First-principles data

| Crystal | Symmetry | System | Theory | Remark | Result |
|---|---|---|---|---|---|
| rhombohedral RbZnP₃O₉ | No. 155 | - | r2SCAN | - | Kurtz–Perry effective second-harmonic generation coefficient dKP 0.28 pm/V; maximum second-order NLO coefficient d for co-polarized fundamental and SH waves 0.41 pm/V; Miller's ratio 0.139 pm/V |
| MgTaRh2 | Fm-3m | - | r2SCAN | - | heat of formation -0.61 eV per atom |
| tetragonal TaAgGa | No. 129 | cell parameters taken from VAgGa | r²SCAN+SOC | - | calculated energy band gap 0.00 eV |
| orthorhombic Li₆TaBiO₈ | No. 42 | - | AM05 | doubtful | hole effective mass mh* harmonically averaged over directions 2.573 mₑ |
| monoclinic CeU₃Np₂S₆ | No. 12 | - | r2SCAN | - | absolute value of the spin moment μS at the Ce site (SOC included) 0.90 μ_B; absolute value of the spin moment μS at the U site (SOC included) 2.11 μ_B; absolute value of the spin moment μS at the Np site (SOC included) 3.49 μ_B; total ms (with SOC) 1.31 μB per formula unit |
| melt-quenched amorphous LaScOxNy (La:Sc = 95:5, O:N = 81:19) | - | - | r²SCAN+rVV10 | a learned potential made the glass | cv (harmonic, 100 K) 0.176 J g⁻¹ K⁻¹; cv (harmonic, 150 K) 0.242 J g⁻¹ K⁻¹; cv (harmonic, 200 K) 0.284 J g⁻¹ K⁻¹; cv (harmonic, 250 K) 0.311 J g⁻¹ K⁻¹; cv (harmonic, 300 K) 0.329 J g⁻¹ K⁻¹; cv (harmonic, 400 K) 0.349 J g⁻¹ K⁻¹ |
| monoclinic CsK₂TiF₆ | No. 14 | - | r²SCAN+U | - | zz component of the Cs electric-field-gradient tensor in its principal axis system -12.5 ×10²¹ V/m²; Cs-site field-gradient asymmetry parameter 0.54; Cs quadrupolar coupling constant CQ (absolute value) 1.04 MHz; highest-frequency Cs NQR line 0.216 MHz; zz component of the K electric-field-gradient tensor in its principal axis system -1.73 ×10²¹ V/m²; K-site field-gradient asymmetry parameter 0.98 |
| HfCrIn5 | P4/mmm | - | r2SCAN | - | largest on-site spin moment (sphere-integrated) 3.44 μ_B |